Computed values

hafnium nitride (100)/monolayer α-In<sub>2</sub>Se<sub>3</sub> (octahedral indium down) junction
functional: r²SCAN+rVV10
remark: the sheet didn't stay whole
work per unit area to rigidly separate the interface: 2.65 J/m²
interfacial spacing: 2.65 Å
work function Φ of the contact: 2.30 eV
vacuum level change (sheet-covered minus bare surface): 1.64 eV

titanium diselenide/monolayer zirconium disulfide junction
functional: r²SCAN+rVV10
work per unit area to rigidly separate the interface: 0.246 J/m²
interfacial spacing: 3.32 Å
work function Φ of the contact: 5.51 eV
vacuum level change (sheet-covered minus bare surface): 0.0246 eV

tantalum disulfide/monolayer tin diselenide junction
functional: r²SCAN+rVV10
work per unit area to rigidly separate the interface: 0.252 J/m²
interfacial spacing: 3.35 Å
work function Φ of the contact: 6.13 eV
vacuum level change (sheet-covered minus bare surface): -0.169 eV

Nb<sub>2</sub>CS<sub>2</sub>/monolayer MoSSe (S side down) junction
functional: r²SCAN+rVV10
work per unit area to rigidly separate the interface: 0.364 J/m²
interfacial spacing: 3.083 Å
work function Φ of the contact: 5.783 eV
vacuum level change (sheet-covered minus bare surface): -0.933 eV

vanadium nitride (100)/monolayer WSSe (Se side down) junction
functional: r²SCAN+rVV10
work per unit area to rigidly separate the interface: 0.535 J/m²
interfacial spacing: 3.08 Å
work function Φ of the contact: 3.78 eV
vacuum level change (sheet-covered minus bare surface): 0.803 eV

niobium disulfide/monolayer gallium selenide junction
functional: r²SCAN+rVV10
work per unit area to rigidly separate the interface: 0.265 J/m²
interfacial spacing: 3.34 Å
work function Φ of the contact: 6.294 eV
vacuum level change (sheet-covered minus bare surface): -0.552 eV

iridium (100)/monolayer platinum disulfide junction
functional: r²SCAN+rVV10
remark: the sheet didn't stay whole
work per unit area to rigidly separate the interface: 2.19 J/m²
interfacial spacing: 2.10 Å
work function Φ of the contact: 5.75 eV
vacuum level change (sheet-covered minus bare surface): -0.362 eV

monolayer MoSi2N4 on Bi(01-12)
functional: r²SCAN+rVV10
work per unit area to rigidly separate the interface: 0.294 J/m²
work function Φ of the contact: 4.182 eV
vacuum level change (sheet-covered minus bare surface): -0.290 eV

Td-WTe<sub>2</sub>/monolayer antimonene junction
functional: r²SCAN+rVV10
work per unit area to rigidly separate the interface: 0.224 J/m²
interfacial spacing: 3.54 Å
work function Φ of the contact: 4.72 eV
vacuum level change (sheet-covered minus bare surface): 0.0426 eV

monolayer TiS3 on W(100)
functional: r²SCAN+rVV10
remark: the sheet didn't stay whole
work per unit area to rigidly separate the interface: 5.632 J/m²
interfacial spacing: 1.803 Å
work function Φ of the contact: 4.188 eV
vacuum level change (sheet-covered minus bare surface): 0.700 eV

monolayer SnSe on Tl(0001)
functional: r²SCAN+rVV10
work per unit area to rigidly separate the interface: 0.521 J/m²
interfacial spacing: 3.123 Å
work function Φ of the contact: 3.620 eV
vacuum level change (sheet-covered minus bare surface): 0.189 eV

hafnium ditelluride/monolayer hafnium disulfide junction
functional: r²SCAN+rVV10
work per unit area to rigidly separate the interface: 0.232 J/m²
interfacial spacing: 3.49 Å
work function Φ of the contact: 4.88 eV
vacuum level change (sheet-covered minus bare surface): 0.271 eV

monolayer HfS2 on CuZn(110)
functional: r²SCAN+rVV10
work per unit area to rigidly separate the interface: 0.488 J/m²
interfacial spacing: 2.76 Å
work function Φ of the contact: 4.78 eV
vacuum level change (sheet-covered minus bare surface): 0.334 eV

monolayer SnSe2 on Cu3Au(111)
functional: r²SCAN+rVV10
work per unit area to rigidly separate the interface: 1.342 J/m²
interfacial spacing: 2.213 Å
work function Φ of the contact: 5.176 eV
vacuum level change (sheet-covered minus bare surface): -0.195 eV

silver (100)/monolayer gallium telluride junction
functional: r²SCAN+rVV10
work per unit area to rigidly separate the interface: 0.594 J/m²
interfacial spacing: 2.727 Å
work function Φ of the contact: 4.313 eV

monolayer Bi2Se3 on ZrSiTe
functional: r²SCAN+rVV10
work per unit area to rigidly separate the interface: 0.260 J/m²
interfacial spacing: 3.452 Å
work function Φ of the contact: 4.917 eV
vacuum level change (sheet-covered minus bare surface): 0.120 eV

titanium (11-20)/monolayer WSi<sub>2</sub>N<sub>4</sub> junction
functional: r²SCAN+rVV10
work per unit area to rigidly separate the interface: 0.717 J/m²
interfacial spacing: 2.41 Å
work function Φ of the contact: 3.328 eV
vacuum level change (sheet-covered minus bare surface): -0.355 eV

monolayer arsenene on In(101)
functional: r²SCAN+rVV10
work per unit area to rigidly separate the interface: 0.453 J/m²
interfacial spacing: 3.01 Å
work function Φ of the contact: 3.91 eV
vacuum level change (sheet-covered minus bare surface): 0.227 eV

niobium carbide (100)/monolayer molybdenum ditelluride junction
functional: r²SCAN+rVV10
work per unit area to rigidly separate the interface: 0.797 J/m²
interfacial spacing: 3.06 Å
work function Φ of the contact: 3.68 eV
vacuum level change (sheet-covered minus bare surface): 0.244 eV

silver (100)/monolayer gallium selenide junction
functional: r²SCAN+rVV10
work per unit area to rigidly separate the interface: 0.507 J/m²
interfacial spacing: 2.78 Å
work function Φ of the contact: 4.30 eV
vacuum level change (sheet-covered minus bare surface): -0.388 eV

1T-TaSe<sub>2</sub>/monolayer molybdenum diselenide junction
functional: r²SCAN+rVV10
work per unit area to rigidly separate the interface: 0.293 J/m²
interfacial spacing: 3.45 Å
work function Φ of the contact: 4.83 eV

monolayer PtTe2 on RhTe2
functional: r²SCAN+rVV10
work per unit area to rigidly separate the interface: 0.553 J/m²
interfacial spacing: 2.935 Å
work function Φ of the contact: 5.180 eV
vacuum level change (sheet-covered minus bare surface): -0.486 eV

aluminum (110)/monolayer MoSSe (Se side down) junction
functional: r²SCAN+rVV10
work per unit area to rigidly separate the interface: 0.597 J/m²
interfacial spacing: 2.625 Å
work function Φ of the contact: 4.096 eV

monolayer PbI2 on Mo(111)
functional: r²SCAN+rVV10
work per unit area to rigidly separate the interface: 0.755 J/m²
interfacial spacing: 2.008 Å
work function Φ of the contact: 4.140 eV
vacuum level change (sheet-covered minus bare surface): -0.438 eV

zirconium carbide (100)/monolayer arsenene junction
functional: r²SCAN+rVV10
work per unit area to rigidly separate the interface: 0.565 J/m²
interfacial spacing: 3.05 Å
work function Φ of the contact: 4.04 eV
vacuum level change (sheet-covered minus bare surface): 0.184 eV

PtTe/monolayer palladium diselenide junction
functional: r²SCAN+rVV10
work per unit area to rigidly separate the interface: 0.333 J/m²
interfacial spacing: 3.142 Å
work function Φ of the contact: 4.769 eV
vacuum level change (sheet-covered minus bare surface): 0.133 eV

niobium diselenide/monolayer tungsten disulfide junction
functional: r²SCAN+rVV10
work per unit area to rigidly separate the interface: 0.305 J/m²
interfacial spacing: 3.37 Å
work function Φ of the contact: 5.79 eV
vacuum level change (sheet-covered minus bare surface): -0.223 eV

tungsten (110)/monolayer tin monosulfide junction
functional: r²SCAN+rVV10
remark: the sheet didn't stay whole
work per unit area to rigidly separate the interface: 3.88 J/m²
work function Φ of the contact: 5.09 eV
vacuum level change (sheet-covered minus bare surface): -0.693 eV

copper (110)/monolayer platinum ditelluride junction
functional: r²SCAN+rVV10
work per unit area to rigidly separate the interface: 1.34 J/m²
interfacial spacing: 2.40 Å
work function Φ of the contact: 4.48 eV

gold (100)/monolayer h-BN junction
functional: r²SCAN+rVV10
work per unit area to rigidly separate the interface: 0.451 J/m²
interfacial spacing: 3.214 Å
work function Φ of the contact: 5.120 eV
vacuum level change (sheet-covered minus bare surface): -0.778 eV

palladium ditelluride/monolayer α-In<sub>2</sub>Se<sub>3</sub> (octahedral indium down) junction
functional: r²SCAN+rVV10
work per unit area to rigidly separate the interface: 0.335 J/m²
interfacial spacing: 3.03 Å
work function Φ of the contact: 4.777 eV
vacuum level change (sheet-covered minus bare surface): -0.925 eV

rhodium (100)/monolayer α-In<sub>2</sub>Se<sub>3</sub> (tetrahedral indium down) junction
functional: r²SCAN+rVV10
remark: the sheet didn't stay whole
work per unit area to rigidly separate the interface: 2.973 J/m²
interfacial spacing: 1.933 Å
work function Φ of the contact: 5.216 eV
vacuum level change (sheet-covered minus bare surface): 0.127 eV